Ca3Mg4Si4 (Immm)
functional: DFT-r2SCAN
interband ε2 (3 eV): 22
interband ε2 (5 eV): 5.1

Pt2Y3Zn4 (C2/m)
functional: DFT-r2SCAN
interband ε2 (0.5 eV): 88
interband ε2 (0.75 eV): 58
interband ε2 (1 eV): 39
interband ε2 (1.25 eV): 25
interband ε2 (1.5 eV): 20
interband ε2 (2 eV): 11

Ge3La3Pt2 (Cmcm)
functional: DFT-r2SCAN
interband ε2 (3 eV): 12
interband ε2 (5 eV): 9.5

Ag6BaSe4 (P-6m2)
functional: DFT-r2SCAN
interband ε2 (3 eV): 8.8
interband ε2 (5 eV): 9.6

MgFePt6 (P4/mmm)
functional: DFT-r2SCAN
interband ε2 (0.5 eV): 40
interband ε2 (0.75 eV): 49
interband ε2 (1 eV): 54
interband ε2 (1.25 eV): 43
interband ε2 (1.5 eV): 47
interband ε2 (2 eV): 29

NbZn4Zr (F-43m)
functional: DFT-r2SCAN
interband ε2 (3 eV): 16
interband ε2 (5 eV): 8.2

La2Ir3AlSi4 (P-4m2)
functional: DFT-r2SCAN
interband ε2 (3 eV): 11
interband ε2 (5 eV): 11

BaSb2Sn (I4/mcm)
functional: r2SCAN+rVV10
interband ε2 (3 eV): 15
interband ε2 (5 eV): 6.9

Y2Pd3ZnSn4 (P-4m2)
functional: DFT-r2SCAN
interband ε2 (0.5 eV): 51
interband ε2 (0.75 eV): 39
interband ε2 (1 eV): 23
interband ε2 (1.25 eV): 19
interband ε2 (1.5 eV): 15
interband ε2 (2 eV): 18

Ba2O6ScSn (Fm-3m)
functional: DFT-r2SCAN
interband ε2 (0.5 eV): 4.2
interband ε2 (0.75 eV): 0.77
interband ε2 (1 eV): 0.48
interband ε2 (1.25 eV): 0.76
interband ε2 (1.5 eV): 0.83
interband ε2 (2 eV): 0.08

WMo2Te2S4 (P3m1)
functional: r2SCAN+rVV10
interband ε2 (0.5 eV): 0.02
interband ε2 (0.75 eV): 0.03
interband ε2 (1 eV): 1.2
interband ε2 (1.25 eV): 5.2
interband ε2 (1.5 eV): 5.9
interband ε2 (2 eV): 8.9

Cu4Si4YZr (P4/mmm)
functional: DFT-r2SCAN
interband ε2 (3 eV): 13
interband ε2 (5 eV): 10

EuOs2P2 (I4/mmm)
functional: DFT-r2SCAN
interband ε2 (0.5 eV): 29
interband ε2 (0.75 eV): 27
interband ε2 (1 eV): 20
interband ε2 (1.25 eV): 16
interband ε2 (1.5 eV): 15
interband ε2 (2 eV): 9.9

Mg4Ru5P2 (Pbam)
functional: DFT-r2SCAN
interband ε2 (3 eV): 12
interband ε2 (5 eV): 8.3

V2Ni3Rh3 (Pmmm)
functional: DFT-r2SCAN
interband ε2 (0.5 eV): 60
interband ε2 (0.75 eV): 58
interband ε2 (1 eV): 66
interband ε2 (1.25 eV): 68
interband ε2 (1.5 eV): 69
interband ε2 (2 eV): 48

Cu2Ge4HfZr (P4mm)
functional: DFT-r2SCAN
interband ε2 (3 eV): 17
interband ε2 (5 eV): 12

Mn3Ni4Al (I4/mmm)
functional: DFT-r2SCAN
interband ε2 (0.5 eV): 32
interband ε2 (0.75 eV): 18
interband ε2 (1 eV): 11
interband ε2 (1.25 eV): 9.5
interband ε2 (1.5 eV): 12
interband ε2 (2 eV): 13

AlGa3In (C2/m)
functional: DFT-r2SCAN
interband ε2 (0.5 eV): 190
interband ε2 (0.75 eV): 144
interband ε2 (1 eV): 95
interband ε2 (1.25 eV): 69
interband ε2 (1.5 eV): 48
interband ε2 (2 eV): 29

CaBiO3 (Pnma)
functional: DFT-r2SCAN
interband ε2 (0.5 eV): 5.2
interband ε2 (0.75 eV): 7.3
interband ε2 (1 eV): 7.1
interband ε2 (1.25 eV): 3.6
interband ε2 (1.5 eV): 1.8
interband ε2 (2 eV): 3.0

Ir2Si2Th (P4/nmm)
functional: DFT-r2SCAN
interband ε2 (3 eV): 15
interband ε2 (5 eV): 10

Ga2LaNi2 (I4/mmm)
functional: DFT-r2SCAN
interband ε2 (0.5 eV): 85
interband ε2 (0.75 eV): 38
interband ε2 (1 eV): 19
interband ε2 (1.25 eV): 11
interband ε2 (1.5 eV): 12
interband ε2 (2 eV): 10

CaRh2Ta (P4/mmm)
functional: DFT-r2SCAN
interband ε2 (3 eV): 14
interband ε2 (5 eV): 13

HfAu5 (Cmmm)
functional: DFT-r2SCAN
interband ε2 (3 eV): 12
interband ε2 (5 eV): 6.5

EuGe2Ir2 (I4/mmm)
functional: DFT-r2SCAN
interband ε2 (0.5 eV): 25
interband ε2 (0.75 eV): 30
interband ε2 (1 eV): 24
interband ε2 (1.25 eV): 19
interband ε2 (1.5 eV): 18
interband ε2 (2 eV): 14

Ga6RuSr (P4/mmm)
functional: DFT-r2SCAN
interband ε2 (0.5 eV): 74
interband ε2 (0.75 eV): 56
interband ε2 (1 eV): 41
interband ε2 (1.25 eV): 27
interband ε2 (1.5 eV): 24
interband ε2 (2 eV): 14

GaGe3Hf2 (Amm2)
functional: DFT-r2SCAN
interband ε2 (0.5 eV): 46
interband ε2 (0.75 eV): 31
interband ε2 (1 eV): 25
interband ε2 (1.25 eV): 24
interband ε2 (1.5 eV): 29
interband ε2 (2 eV): 25

Mg2PdIn (P63/mmc)
functional: DFT-r2SCAN
interband ε2 (0.5 eV): 37
interband ε2 (0.75 eV): 14
interband ε2 (1 eV): 9.0
interband ε2 (1.25 eV): 9.6
interband ε2 (1.5 eV): 16
interband ε2 (2 eV): 19

Ti2WGa2 (P4/mbm)
functional: DFT-r2SCAN
interband ε2 (0.5 eV): 33
interband ε2 (0.75 eV): 32
interband ε2 (1 eV): 25
interband ε2 (1.25 eV): 23
interband ε2 (1.5 eV): 19
interband ε2 (2 eV): 17

As (Im-3m)
functional: DFT-r2SCAN
interband ε2 (0.5 eV): 8.8
interband ε2 (0.75 eV): 14
interband ε2 (1 eV): 19
interband ε2 (1.25 eV): 23
interband ε2 (1.5 eV): 31
interband ε2 (2 eV): 34

Cu2In3PtSc3 (P-62m)
functional: DFT-r2SCAN
interband ε2 (0.5 eV): 32
interband ε2 (0.75 eV): 49
interband ε2 (1 eV): 25
interband ε2 (1.25 eV): 26
interband ε2 (1.5 eV): 23
interband ε2 (2 eV): 22

P2SZr6 (C2/m)
functional: DFT-r2SCAN
interband ε2 (0.5 eV): 49
interband ε2 (0.75 eV): 39
interband ε2 (1 eV): 37
interband ε2 (1.25 eV): 34
interband ε2 (1.5 eV): 27
interband ε2 (2 eV): 19

Ba2LuCmO6 (Fm-3m)
functional: DFT-r2SCAN
interband ε2 (0.5 eV): 5.3
interband ε2 (0.75 eV): 0.73
interband ε2 (1 eV): 0.27
interband ε2 (1.25 eV): 1.6
interband ε2 (1.5 eV): 4.1
interband ε2 (2 eV): 1.5